Calculated properties

Co4Ge7Ti4 (space group #139) | HSE06 | theoretical band gap: 0.00 eV
BaGeSr (space group #62), holes in the valence band | r2SCAN + SOC (remark: The undoped crystal's own electrons and holes change the coefficient by 10 μV/K or more up to 10¹⁸ per cm³ at 300 K, up to 10¹⁹ at 600 K and up to 10²⁰ at 900 K, and the second set's often at heavier doping and lower temperature too. Those values, of which some even have their sign reversed, hang on the gap, and on giving electrons and holes the same relaxation time. r2SCAN usually makes a gap too narrow. HSE06 gives these bands a gap of 0.36 eV) | Seebeck coefficient at 600 K (doping 1e+18 per cm³): 22 μV/K | Seebeck coefficient at 600 K (doping 1e+19 per cm³): 228 μV/K | Seebeck coefficient at 600 K (doping 1e+20 per cm³): 126 μV/K
Ta9VO25 (space group I-4) | r2SCAN | highest mode slope: 7.6 cm-1/GPa | highest mode Gruneisen parameter: 1.36 | bulk modulus: 185 GPa
FO7Zr4 (space group #215) | r2SCAN | spin polarisation of the current, negative for the minority spin: 92 % | lowest plasma frequency of any direction: 1.68 eV | highest plasma frequency of any direction: 1.68 eV | resistivity times mean free path: 24.3 10⁻¹⁶ Ω m² | resistivity times mean free path, along the best axis: 24.3 10⁻¹⁶ Ω m² | resistivity times mean free path, along the worst axis: 24.3 10⁻¹⁶ Ω m²
GeHf2N (space group #194) | r2SCAN | lowest optical phonon at the zone centre (negative if imaginary): 64.41 cm⁻¹
Co2Ni2Si6TaV (space group #6), periodic 1/1 multilayer | SevenNet-l3i5 (machine-learned potential) | bulk modulus: 176 GPa
Lu2O4Sr (space group #227) | r2SCAN | elastic constant (C11): 157 GPa | elastic constant (C12): 109 GPa | elastic constant (C44): 61.0 GPa
rock-salt PbPo, holes in the valence band | HSE06 + SOC | Seebeck coefficient at 900 K (doping 1e+18 per cm³): 41 μV/K | Seebeck coefficient at 900 K (doping 1e+19 per cm³): 47 μV/K | Seebeck coefficient at 900 K (doping 1e+20 per cm³): 93 μV/K | Seebeck coefficient at 900 K (doping 1e+21 per cm³): 86 μV/K